When Ag-site Zn (Zn_Ag) in Ag₂HgSe₂ (P-1, #2) (site fraction 1/14) is calculated with r2SCAN meta-GGA, the energy of substitution is 0.43 eV.

When Hf-site W (W_Hf) in HfO₂ (hafnium(IV) oxide) (Pca2₁, #29) (site fraction 1/8) is calculated with r2SCAN meta-GGA (remark: doubtful), the energy of substitution is 6.28 eV.

We ran HSE06 hybrid DFT on K substituting for Ba in Ba2SrTi3O9 (Cm) (1 in 4) (remark: doubtful: it includes the strain energy of another functional's geometry) and found that its energy of substitution is 5.36 eV.

We ran HSE06 hybrid DFT on Sb substituting for P in BaIrP (P213) (1 in 16) and found that its energy of substitution is 0.95 eV.

We ran r²SCAN+SOC on Ge-site As (As_Ge) in Sc₄Ru₇Ge₆ (Im-3m, #229) (site fraction 1/12) and found that its energy of substitution is -0.70 eV.

When In substituting for Ga (site 3 of 3) in Ba2MgGa4Al3 (C222) (1 in 12) is calculated with r2SCAN meta-GGA, the energy of substitution is 0.12 eV.

When Sn substituting for Ge in Sc3ZnAl3Ge2 (P31m) (1 in 6) is calculated with DFT (PBEsol), the energy of substitution is 0.73 eV.

When In-site Ge (Ge_In) in famatinite-type In₀.₂₅Ga₀.₇₅P (site fraction 1/4) is calculated with r2SCAN meta-GGA, the energy of substitution is 1.49 eV.

When a substitutional As atom (As_Cu) in Cu (copper) (site fraction 1/27) is calculated with PET-OMat-S (machine-learned potential), the energy of substitution is 0.21 eV.

When Mn-site Mg (Mg_Mn) in AlB2-type manganese diboride (site fraction 1/8) is calculated with rVV10 (remark: doubtful: it includes the strain energy of another functional's geometry), the energy of substitution is 0.94 eV.

When Ag-site In (In_Ag) (11-fold site) in La₂Ag₃Cu₂ (C2/m, #12) (site fraction 1/12) is calculated with SevenNet-l3i5 (machine-learned potential), the energy of substitution is -0.24 eV.

When Ga-site Sn (Sn_Ga) in ZnGaAsS (R3m, #160) (site fraction 1/13) is calculated with DFT-LDA (remark: doubtful: it includes the strain energy of another functional's geometry), the energy of substitution is 1.62 eV.

We ran DFT-LDA on Sn-site Bi (Bi_Sn) in Cu₂CoSnSe₄ (copper cobalt tin selenide) (I-42m, #121) (site fraction 1/4) (remark: doubtful) and found that its energy of substitution is 0.63 eV.

We ran r²SCAN+rVV10 on Ir-site Ru (Ru_Ir) (9-fold site) in Ir₅Sn₇ (I4mm, #107) (site fraction 1/15) and found that its energy of substitution is 0.33 eV.

We ran SevenNet-0 (machine-learned potential) on P substituting for As (site 1 of 2) in Al4As3Sb (I-42m) (1 in 15) and found that its energy of substitution is -0.19 eV.

We ran DFT (PBEsol) on O-site H (H_O) (site 2 of 5) in Lu₂SiO₅ (lutetium monosilicate) (P2₁/c, #14) (site fraction 1/20) and found that its energy of substitution is 6.57 eV.

We ran r²SCAN+SOC on Ga-site Ge (Ge_Ga) (site 1 of 3) in La₂Au₃ZnGa₄ (P-4m2, #115) (site fraction 1/16) (remark: doubtful: it includes the strain energy of another functional's geometry) and found that its energy of substitution is 0.35 eV.

We ran r2SCAN meta-GGA on N-site P (P_N) in Ca₂CoNiN₂ (P4₂/mnm, #136) (site fraction 1/8) (remark: doubtful) and found that its energy of substitution is 1.71 eV.

When In substituting for B in RbBC4N4 (I41/a) (1 in 4) is calculated with DFT (PBEsol), the energy of substitution is 2.26 eV.

When Hf-site Ti (Ti_Hf) in HfMn₄In (F-43m, #216) (site fraction 1/4) is calculated with MACE-MPA-0 (machine-learned potential), the energy of substitution is 0.26 eV.